formula, symmetry, case, theory, remark, result
orthorhombic SrB4S7, "Pmn2_1, orthorhombic", -, r²SCAN, -, EFG Vzz (Sr) 1.52 ×10²¹ V/m²; strontium electric field gradient (EFG) asymmetry parameter 0.17; absolute value of eQV_zz/h at the strontium nucleus 11.2 MHz; highest zero-field quadrupole resonance frequency of the Sr nuclei 1.87 MHz
monolayer PtSe2 stacked on monolayer SnSe, -, -, HSE06 with r²SCAN's spin-orbit shift, -, theoretical band gap of SnSe 1.51 eV; theoretical band gap of PtSe2 1.74 eV
orthorhombic VO2 (vanadium(IV) oxide), "Pmma, orthorhombic", inner-shell 2p3/2 electrons of V atoms, r²SCAN+U, -, EB measured from E_VBM 515.71 eV
orthorhombic Sn4Sr (001) surface, "Cmcm, orthorhombic", half a plane of Sn termination above Sn and SrSn, r²SCAN, -, workfunction 3.92 eV
R3m MoS2(0001) on Immm CsO(010), -, -, r²SCAN+rVV10, -, work of separation 0.45 J m-2; shortest nearest-neighbour distance across the interface 3.28 Å; interfacial dipole shift 2.45 eV
orthorhombic GaLaOS2, "Pbcm, orthorhombic", -, r²SCAN, -, K/G 2.14; speed of sound (longitudinal) 5.17 km s⁻¹; sound velocity vT (shear mode) 2.77 km s⁻¹; mean acoustic wave velocity 3.10 km s⁻¹; characteristic Debye temperature Θ 348 K; minimum phonon thermal conductivity 0.85 W m⁻¹ K⁻¹
tetragonal YOBr (yttrium oxide bromide), "P4/nmm, tetragonal", on the lattice of SbOBr, optB88-vdW, -, reciprocal of the direction-averaged inverse hole effective mass 0.985 m_0
tetragonal CuHoAsO, "P4/nmm, tetragonal", -, r²SCAN, -, minimum ħω_p over polarizations 1.88 eV; second-highest principal plasma energy divided by the highest 1; α_sol (flat surface) 57 %; localized surface plasmon resonance quality factor −ε1/ε2 at 555 nm 0.00; reflectance R at λ = 555 nm 19 %
SnZn on top of ZrO2, -, -, r²SCAN with HSE06 band edges, a learned potential made the glass; doubtful, p-SBH 3.873 eV
monoclinic CaC2O4N4H6, "P2_1/c, monoclinic", -, r²SCAN+rVV10, -, hole eff. mass (b direction) 3.5 m_0; hole effective mass at 3° from the c axis 3.8 m_0; valence-band hole effective mass at an angle of 3° to the reciprocal axis a* 17 m_0
monoclinic CoTi8Sb2, "C2/m, monoclinic", -, r²SCAN, -, mean atomic volume 17.0 Å³/atom
orthorhombic CoFrPO4, "Pna2_1, orthorhombic", -, r²SCAN+U, -, minimum phosphorus–oxygen bond distance d_min 1.53 Å; minimum cobalt–oxygen bond distance d_min 1.95 Å; minimum francium–oxygen bond distance d_min 3.10 Å
hexagonal NaRbCs4Sb2, "P-6m2, hexagonal", -, r²SCAN+rVV10, -, minimum sodium–antimony bond distance d_min 3.53 Å; minimum rubidium–antimony bond distance d_min 3.53 Å; minimum Cs–Cs interatomic distance 3.92 Å
hexagonal Au2Ag3La3, "P-62m, hexagonal", -, r²SCAN, -, average La Bader charge 1.51 e; average Ag Bader charge -0.63 e; average Au Bader charge -1.32 e
Ti2Ir, I4/mmm, -, rev-vdW-DF2, -, minimum optical phonon frequency ω_min at the Γ point (imaginary modes negative) 173.4 1/cm
orthorhombic Ir4Sr3Si4, "Immm, orthorhombic", -, r²SCAN, -, unscreened Drude plasma energy 3.27 eV; lowest principal unscreened plasma frequency 2.02 eV; first (lowest) plasmon energy 15.66 eV; localized surface plasmon resonance quality factor −ε1/ε2 at 633 nm 0.08; solar absorptivity of the opaque material 45 %; T_lum (film thickness 10 nm) 30 %
orthorhombic Y2As, "Pnma, orthorhombic", -, r²SCAN+rVV10, -, Re εr at 633 nm wavelength 3.2; ε″(633 nm) 11
Ti3TaN, Pm-3m, -, r²SCAN, -, 400–700 nm absorption cross section per volume of a sphere in water in the small-particle limit 13 μm²/μm³; 700–1350 nm absorption cross section per volume of a sphere in water in the small-particle limit 4.1 μm²/μm³
HfTa6Sn6, P6/mmm, -, r²SCAN, -, absolute value of eQV_zz/h at the tantalum nucleus 2727 MHz; highest zero-field quadrupole resonance frequency of the Ta nuclei 545 MHz
cubic Ga3InAs4, "P-43m, cubic", -, r²SCAN with spin–orbit coupling, "The undoped crystal's own electrons and holes change the coefficient by 10 μV/K or more up to 10¹⁸ per cm³ at 600 K and up to 10¹⁹ at 900 K, and the second set's often at heavier doping and lower temperature too. Those values hang on the gap, and on giving electrons and holes the same relaxation time. r2SCAN usually makes a gap too narrow. HSE06 gives these bands a gap of 0.89 eV", thermoelectric power of the undoped crystal at 300 K -702 μV K⁻¹; thermoelectric power of the undoped crystal at 600 K -336 μV K⁻¹; thermoelectric power of the undoped crystal at 900 K -212 μV K⁻¹
"amorphous PbO-TeO2 (48 mol% PbO, balance TeO2)", -, -, r²SCAN+rVV10, a learned potential made the glass; this method failed its lab check; its conductivities tend to be low, 600 K thermal conductivity by the Allen-Feldman (AF) method 0.390 W m⁻¹ K⁻¹
tetragonal Au2Ti, "I4/mmm, tetragonal", -2.4% biaxial strain in the (100) plane, AM05, -, "near-Fermi-level density of states (DOS, window half-width ≈ 0.2 eV) 0.650 states/eV per atom; Fermi velocity averaged over the Fermi surface 1.915 10⁵ m/s; spin polarization near EF 14.29 %; largest local magnetic moment (spin contribution) 0.168 μ_B"
SbTeCl, P63mc, -, r²SCAN+rVV10, -, formation energy -0.56 eV per atom
monoclinic Cr2MnNa2Se6, "C2/m, monoclinic", -, r²SCAN, -, mean atomic volume 22.2 Å³/atom
trigonal RbNbO3 (rubidium niobate), "P-31c, trigonal", -, r²SCAN, -, total magnetic moment per atom 0.00 μ_B/atom
tetragonal Bi2Ca2Sr2Se, "I4/mmm, tetragonal", holes in the valence band, HSE06 with spin–orbit coupling, -, thermopower at 300 K for a doping level of 1e+20 cm⁻³ 71 μV K⁻¹
orthorhombic CoGe3, "Cmce, orthorhombic", -, r²SCAN, -, formation energy 0.09 eV per atom
orthorhombic Bi2InRbCs2, "Ibam, orthorhombic", -, r²SCAN+rVV10, -, average Cs Bader charge 0.69 e; average Rb Bader charge 0.68 e; average In Bader charge 0.29 e; average Bi Bader charge -1.17 e
orthorhombic In4PtIrY2, "Amm2, orthorhombic", -, r²SCAN, -, 44 component of the elastic stiffness tensor in Voigt notation 32.5 GPa; 55 component of the elastic stiffness tensor in Voigt notation 51.6 GPa; 66 component of the elastic stiffness tensor in Voigt notation 77.0 GPa
orthorhombic SnNiY, "Pnma, orthorhombic", -, r²SCAN, -, ω_max 214 1/cm; average phonon frequency ⟨ω⟩ 137 1/cm; first-moment Debye temperature 263 K; largest gap in the phonon spectrum 0 1/cm; vibrational energy at 0 K 25.5 meV atom⁻¹; cv at 298 K 0.270 J/g·K
monoclinic CuLaSe2, "P2_1/c, monoclinic", -, r²SCAN, -, ω_max 213 1/cm; highest LO phonon frequency at Γ 213 1/cm; average phonon frequency ⟨ω⟩ 122 1/cm; first-moment Debye temperature 234 K; largest gap in the phonon spectrum 0 1/cm; vibrational energy at 0 K 22.7 meV atom⁻¹
Fe2NiPt, I4/mmm, -, r²SCAN, -, total magnetic moment per atom 1.77 μ_B/atom